Computed values

Eu5Cr2O12 in C2/m | r²SCAN | conventional cell volume: 506.2 Å³ | number of atoms in the cell: 38 | volume per atom: 13.32 Å³
Os in P63/mmc, hexagonal | LDA | volume of the conventional unit cell: 27.12 Å³ | number of atoms in the cell: 2 | volume per atom: 13.56 Å³
Sn2CaLi2Te4 in R-3m, rhombohedral | r2SCAN+rVV10 | unit cell volume (hexagonal axes): 791.1 Å³ | number of atoms in the cell: 27 | volume per atom: 29.30 Å³
Fe6MoTi5 in Immm, orthorhombic | SevenNet-0 (machine-learned potential) (remark: doubtful: it relaxed to a cell whose proportions differ from the given one's by over 8%) | unit cell volume (24 atoms): 314.9 Å³
Ca3BaO4 in Cmmm, orthorhombic | r²SCAN | unit cell volume: 252.0 Å³ | number of formula units Z: 2
PdCuZn2 in Fm-3m | rSCAN | volume of the unit cell (16 atoms): 213.3 Å³
HfSiC2 in R3m, rhombohedral | PBEsol | unit cell volume (hexagonal axes): 155.6 Å³ | number of atoms in the cell: 12
AlInO3 in R3c, rhombohedral | SevenNet-0 (machine-learned potential) | unit cell volume (hexagonal axes, Z = 6): 316.8 Å³